{"compound": "EuMn2O5", "space_group": "Pbam", "method": "r2SCAN+U", "computed band gap [eV]": 0.00}
{"compound": "cubic CoSi2(111) deposited on orthorhombic NbB(010)", "method": "r2SCAN+rVV10", "work of separation [J m-2]": 4.46, "minimum interfacial distance [angstrom]": 2.42, "contact potential difference Φ(CoSi2) − Φ(NbB) [eV]": 1.09}
{"compound": "NbMo2", "space_group": "Cmme", "method": "PBEsol", "minimum optical phonon frequency ω_min at the Γ point (imaginary modes negative) [cm^-1]": 72.10, "electron-phonon coupling parameter": 0.345, "electron mean free path at 300 K [nm]": 11.79}
{"compound": "SrCaSn6", "space_group": "P4/mmm", "method": "r2SCAN", "mean Bader charge on strontium atoms [e]": 1.28, "mean Bader charge on calcium atoms [e]": 1.33, "mean Bader charge on tin atoms [e]": -0.44}
{"compound": "CsLiMnSe2", "space_group": "I-4m2", "method": "r2SCAN", "AFM–PM transition temperature T_N [K]": 158, "mean-field estimate of the ordering temperature [K]": 377, "T_CW [K]": -361, "magnon band width [meV]": 42, "maximum spin wave speed c_max [km/s]": 18, "smallest spin wave velocity [km/s]": 0.84}
{"compound": "2D heterostructure BiOCl/WTeSe", "method": "HSE06 with r2SCAN's spin-orbit shift", "computed bandgap of WTeSe [eV]": 1.49, "computed bandgap of BiOCl [eV]": 3.51}
{"compound": "Sr2HfGeO6", "space_group": "P4/mmm", "method": "r2SCAN", "unsigned quadrupole coupling constant (QCC) of Hf [MHz]": 2614, "highest NQR transition frequency for Hf [MHz]": 560, "principal EFG component V_zz at the Ge site [×10²¹ V/m²]": -13.4, "quadrupole asymmetry parameter for germanium": 0.00, "unsigned quadrupole coupling constant (QCC) of Ge [MHz]": 63.6, "highest NQR transition frequency for Ge [MHz]": 10.6}
{"compound": "BaAg2SiSe2Te2", "space_group": "C2", "system": "(100) slab, 7.3 Å film", "method": "HSE06", "computed direct band gap [eV]": 2.498}